HSE06 run on YbUSi₂O₇ [C2, no. 5] finished: magnitude of the largest U magnetic moment within atomic spheres = 1.94 μB, magnitude of the largest Yb magnetic moment within atomic spheres = 0.32 μB
HSE06 run on CrZrSbO6 [P42nm] finished: magnitude of the largest Cr magnetic moment within atomic spheres = 2.48 μB
HSE06 run on ZnMnP₂O₇ [P2₁/c, no. 14] finished: magnitude of the largest Mn magnetic moment within atomic spheres = 4.25 μB
HSE06 run on Rb₅RuO₄F₂ [Amm2, no. 38] finished: magnitude of the largest Ru magnetic moment within atomic spheres = 0.47 μB
HSE06 run on RbFe(SeO₃)(SeO₄) [R-3m, no. 166] finished: magnitude of the largest Fe magnetic moment within atomic spheres = 4.03 μB, magnitude of the largest O magnetic moment within atomic spheres = 0.11 μB
HSE06 run on K₂InVF₆ [P-1, no. 2] finished: magnitude of the largest V magnetic moment within atomic spheres = 1.54 μB
HSE06 run on Ca₂VO₃ [P-3m1, no. 164] finished: magnitude of the largest V magnetic moment within atomic spheres = 2.24 μB
HSE06 run on NiSbO₂I [P2₁/m, no. 11] finished: magnitude of the largest Ni magnetic moment within atomic spheres = 1.64 μB
HSE06 run on Rb2SrMnF6 [Fm-3m] finished: magnitude of the largest Mn magnetic moment within atomic spheres = 4.27 μB
HSE06 run on C₃₀H₂₄Cl₂CuN₄O₂ [P-1, no. 2] finished: magnitude of the largest Cu magnetic moment within atomic spheres = 0.67 μB
HSE06 run on AgCrO₄ [P2₁/c, no. 14] finished: magnitude of the largest Ag magnetic moment within atomic spheres = 0.50 μB
HSE06 run on RbNb₃VCl₁₁ [Pnma, no. 62] finished: magnitude of the largest V magnetic moment within atomic spheres = 2.46 μB, magnitude of the largest Nb magnetic moment within atomic spheres = 0.22 μB
HSE06 run on LiAu2F8 [C2/m] finished: magnitude of the largest Au magnetic moment within atomic spheres = 0.19 μB, magnitude of the largest F magnetic moment within atomic spheres = 0.15 μB
HSE06 run on Tb₂Cu(SO₄)₂(TeO₃)₂ [P-1, no. 2] (remark: 4f moments left out) finished: magnitude of the largest Cu magnetic moment within atomic spheres = 0.76 μB
HSE06 run on C12H14Br2CuN2 [P21/c] finished: magnitude of the largest Cu magnetic moment within atomic spheres = 0.64 μB
HSE06 run on K3AgMn2Br8 [P-3m1] finished: magnitude of the largest Mn magnetic moment within atomic spheres = 4.36 μB
HSE06 run on Mn₂PuO₆ [Pnnm, no. 58] finished: magnitude of the largest Mn magnetic moment within atomic spheres = 3.35 μB, magnitude of the largest Pu magnetic moment within atomic spheres = 2.03 μB, magnitude of the largest O magnetic moment within atomic spheres = 0.11 μB
HSE06 run on CoTcO₄Cl [P-1, no. 2] finished: magnitude of the largest Co magnetic moment within atomic spheres = 2.59 μB
HSE06 run on CuMg₃Cl₈ [C2/m, no. 12] finished: magnitude of the largest Cu magnetic moment within atomic spheres = 0.68 μB
HSE06 run on CuAl₂Si₂O₇F₂ [Pnma, no. 62] finished: magnitude of the largest Cu magnetic moment within atomic spheres = 0.77 μB
HSE06 run on C₁₆H₁₈Cu₃N₂O₁₈P₄ [P-1, no. 2] finished: magnitude of the largest Cu magnetic moment within atomic spheres = 0.78 μB
HSE06 run on CuRe₂(NH₃)₄O₈ [P-1, no. 2] finished: magnitude of the largest Cu magnetic moment within atomic spheres = 0.71 μB
HSE06 run on Ba₅Ga₆ [P6₃/mcm, no. 193] finished: magnitude of the largest Ba magnetic moment within atomic spheres = 0.12 μB
HSE06 run on MgFeSnO₄ [Imma, no. 74] finished: magnitude of the largest Fe magnetic moment within atomic spheres = 3.48 μB
HSE06 run on Cs₂CeTa₂O₇ [C2/m, no. 12] finished: magnitude of the largest Ce magnetic moment within atomic spheres = 0.96 μB
HSE06 run on Ag₂RhF₆ [P4₂/mnm, no. 136] finished: magnitude of the largest Rh magnetic moment within atomic spheres = 0.58 μB
HSE06 run on Li2MnBr5 [Cm] finished: magnitude of the largest Mn magnetic moment within atomic spheres = 3.93 μB
HSE06 run on MgMn₄O₈ [R-3m, no. 166] finished: magnitude of the largest Mn magnetic moment within atomic spheres = 4.17 μB
HSE06 run on (NH₄)₂CrCl₅·H₂O [Pnma, no. 62] finished: magnitude of the largest Cr magnetic moment within atomic spheres = 2.54 μB
HSE06 run on Ca₂TiTaO₆ [P2₁/m, no. 11] finished: magnitude of the largest Ti magnetic moment within atomic spheres = 0.67 μB
HSE06 run on K₄Ac₃CdO₈ [C2/m, no. 12] finished: magnitude of the largest O magnetic moment within atomic spheres = 0.25 μB
HSE06 run on Ba₂YFe₃O₈ [P4/mmm, no. 123] finished: magnitude of the largest Fe magnetic moment within atomic spheres = 3.91 μB, magnitude of the largest O magnetic moment within atomic spheres = 0.18 μB [measured: ordered moment = 3.8 μB (for Fe, 10 K, neutron diffraction)]